{"compound": "BaO₃Sr₃", "space_group": "No. 44", "system": "-1% biaxial strain in the (001) plane", "method": "PBEsol", "remark": "doubtful: the gap is so narrow that the bands may be inverted", "electron effective mass [electron masses]": 0.32}
{"compound": "B2 RuAl", "space_group": "Pm-3m", "system": "dilute Si solute", "method": "r2SCAN", "remark": "it replaces Al", "heat of solution at saturation [eV]": -0.02, "change of volume [Å³ per solute atom]": -2.4}
{"compound": "Sn5Ge3O8", "space_group": "Pmm2", "system": "sheet, 2 layers", "method": "rev-vdW-DF2", "cleavage energy [J/m²]": 0.4}
{"compound": "CdK₂O₄Si", "space_group": "No. 82", "method": "LDA", "formation energy [eV per atom]": -2.3}
{"compound": "AgRu₂Ti₃", "space_group": "No. 123", "method": "r2SCAN", "colour CIELAB (L*)": 78, "colour CIELAB (a*)": 3, "colour CIELAB (b*)": 0.00, "colour CIELAB (C*)": 3}
{"compound": "C₆NH₆Br₃", "space_group": "No. 11", "system": "-3% biaxial strain in the (001) plane", "method": "vdW-DF-cx", "hole mass (harmonic mean over directions) [m_e]": 2.788}
{"compound": "rock-salt VN", "space_group": "Fm-3m", "system": "dilute F solute on N's site", "method": "r2SCAN", "remark": "with a chemical potential of -1.58 eV for the replaced atom", "heat of solution from its element [eV]": -3.11}
{"compound": "CoNiZr₆", "space_group": "No. 139", "method": "r2SCAN", "field gradient Vzz (Co) [×10²¹ V/m²]": -3.57, "field gradient's asymmetry (Co)": 0.00, "quadrupole coupling size (Co) [MHz]": 36.3, "highest NQR line (Co) [MHz]": 7.77, "field gradient Vzz (Ni) [×10²¹ V/m²]": 1.65, "field gradient's asymmetry (Ni)": 0.00}
{"compound": "La2GaSn8", "space_group": "P4/mmm", "method": "r2SCAN", "mean Bader basin volume (La) [Å³]": 23.1, "mean Bader basin volume (Ga) [Å³]": 22.4, "mean Bader basin volume (Sn) [Å³]": 29.9}
{"compound": "amorphous Ta51Al49 oxide", "method": "r2SCAN+rVV10", "remark": "a learned potential made the glass; this method failed its lab check; its conductivities tend to be low", "Allen-Feldman thermal conductivity (600 K) [W/(m K)]": 0.901}
{"compound": "iron(II) orthogermanate", "space_group": "No. 88", "observed": "Fe2GeO4 (spinel, Fd-3m): longitudinal speed of sound 7.14 km/s (polycrystal, sample density 5.46 g/cm3), transverse speed of sound 3.63 km/s (polycrystal, sample density 5.46 g/cm3)", "method": "r2SCAN+U", "bulk over shear modulus": 2.89, "longitudinal sound speed [km/s]": 7.04, "transverse sound speed [km/s]": 3.43, "mean sound speed [km/s]": 3.85, "Debye temperature [K]": 520, "minimum lattice thermal conductivity [W/(m K)]": 1.6}
{"compound": "Al₂GaN₃", "space_group": "No. 156", "system": "-2% uniaxial strain along [0001]", "method": "MACE-MPA-0 (machine-learned potential)", "energy relative to the unstrained cell [meV/atom]": 5.248, "uniaxial stress, positive in tension [GPa]": -7.702}
{"compound": "parawollastonite (monocalcium silicate)", "space_group": "No. 14", "system": "O vacancy defect, site 4e at 0.24 0.63 0.01", "method": "DD-RSH-CAM", "transition level above valence band (+2/0) [eV]": 5.19, "transition level below conduction band (+2/0) [eV]": 3.93, "transition level above valence band (0/-1) [eV]": 8.51, "transition level below conduction band (0/-1) [eV]": 0.61}
{"compound": "B₁₈Ba₂Y", "space_group": "No. 123", "method": "r2SCAN", "mean Bader charge (Ba) [e]": 1.40, "mean Bader charge (Y) [e]": 1.99, "mean Bader charge (B) [e]": -0.27}
{"compound": "Dy₂GaPd₂", "space_group": "No. 15", "method": "r2SCAN", "formation energy [eV per atom]": -0.9}
{"compound": "BaCu₂Sb₄", "space_group": "No. 70", "method": "r2SCAN+rVV10", "unscreened plasma energy of free electrons [eV]": 2.15, "least unscreened plasma energy over polarisations [eV]": 1.97, "lowest plasmon [eV]": 12.70, "sunlight absorbed by an opaque piece [%]": 54, "daylight through a 10 nm film [%]": 25, "width of hyperbolic range [eV]": 0.00}
{"compound": "BaIn₂Te₄", "space_group": "No. 66", "method": "HSE06", "computed least direct gap [eV]": 1.88, "computed band gap with spin-orbit coupling [eV]": 1.47}
{"compound": "HfOSc₂V", "space_group": "No. 123", "method": "PBEsol+DMFT", "remark": "not the ground state", "largest lasting moment of a d shell in the paramagnet [μB]": 1.841, "largest instantaneous moment of a d shell [μB]": 2.611, "mass enhancement of the quasiparticles": 2.616}
{"compound": "Ni6SnTe2", "space_group": "I4mm", "method": "HSE06", "sizes of the largest moments within atomic spheres (Ni) [μB]": 0.87}
{"compound": "AlGa₂GeN₅Zn", "space_group": "No. 1", "method": "HSE06", "computed band gap [eV]": 3.0}
{"compound": "Fe₃GaGe₂Sc₃", "space_group": "No. 189", "system": "double counting: fixed, bands: pbesol, kelvin: 600", "method": "PBEsol+DMFT at 600 K with a fixed double counting, paramagnetic", "paramagnet's gap by DMFT [eV]": 0.0, "mass enhancement by DMFT": 2.87, "electronic heat capacity coefficient γ by DMFT, per formula unit [mJ/(mol K²)]": 106.0, "paramagnet's largest lasting local moment along one axis by DMFT [μB]": 1.54, "largest instantaneous local moment along one axis by DMFT [μB]": 2.23}
{"compound": "Ba₂Rh₃", "space_group": "No. 164", "method": "r2SCAN+rVV10", "reflectance (450 nm) [%]": 53, "reflectance (550 nm) [%]": 55, "reflectance (633 nm) [%]": 54, "reflectance (650 nm) [%]": 55}
{"compound": "Ag₃RbS₂", "space_group": "No. 12", "system": "p-type carriers", "method": "r2SCAN + SOC", "remark": "The undoped crystal's own electrons and holes change the coefficient by 10 μV/K or more up to 10¹⁸ per cm³ at 600 K and up to 10¹⁹ at 900 K, and the second set's often at heavier doping and lower temperature too. Those values, of which some even have their sign reversed, hang on the gap, and on giving electrons and holes the same relaxation time. r2SCAN usually makes a gap too narrow. HSE06 gives these bands a gap of 1.15 eV", "Seebeck coefficient at 600 K (doping 1e+18 per cm³) [μV/K]": 536, "Seebeck coefficient at 600 K (doping 1e+19 per cm³) [μV/K]": 465, "Seebeck coefficient at 600 K (doping 1e+20 per cm³) [μV/K]": 271, "Seebeck coefficient at 600 K (doping 1e+21 per cm³) [μV/K]": 97}
{"compound": "Ba3Cu2Ga3", "space_group": "C2/m", "method": "r2SCAN", "states at the Fermi level [per eV per atom]": 0.65}